Simulation summary

compound & symmetry & method & result \\
\hline
SrCa₂F₆ & P3̄1m & DFT (PBEsol) & unit cell volume (Z = 1) 150.1 Å³; volume per atom 16.68 Å³ \\
Co4RuNi & P-6m2 & DFT-LDA & unit cell volume 63.84 Å³; number of atoms in the cell 6 \\
In2AlP2As & P3m1 & PET-OMAD-S (machine-learned potential) & unit cell volume (Z = 2) 294.4 Å³; volume per atom 24.53 Å³ \\
AlAu₂Cu₉ & P3̄m1 & HSE06 hybrid DFT & unit cell volume 158.2 Å³; number of atoms in the cell 12 \\
rock-salt SnP & Fm-3m & PBE+D3(BJ) & unit cell volume (8 atoms) 172.3 Å³; volume per atom 21.53 Å³ \\
Ba₃Hf₂O₇ & I4/mmm & r2SCAN meta-GGA & unit cell volume 379.9 Å³; number of atoms in the cell 24 \\
Ti₆BAs₂ & P6̄2m & DFT-LDA & unit cell volume (9 atoms) 126.4 Å³ \\
Pb₅SiO₄(PO₄)₂ & P2₁/m & r2SCAN+rVV10 & unit cell volume (40 atoms) 594.0 Å³ \\